Computed values

r2SCAN run on stannite ZnCu2SiTe4 finished: Frohlich mass (hole) = 0.37 m_e, Frohlich mass (electron) = 0.22 m_e
r2SCAN run on chalcopyrite silver aluminum sulfide [I-42d] finished: Frohlich mass (hole) = 1.5 m_e, Frohlich mass (electron) = 0.24 m_e
r2SCAN run on elpasolite ScNaCs2F6 (remark: The zero-point shift is larger than 1.5 eV, far beyond any that we have tested, so it's doubtful) finished: Frohlich mass (hole) = 17 m_e, Frohlich mass (electron) = 9.8 m_e
r2SCAN run on AlInO3 [P63/mmc] finished: Frohlich mass (hole) = 2.0 m_e, Frohlich mass (electron) = 0.30 m_e
r2SCAN run on Sr3YIrO6 [R-3c] finished: Frohlich mass (hole) = 3.9 m_e, Frohlich mass (electron) = 2.2 m_e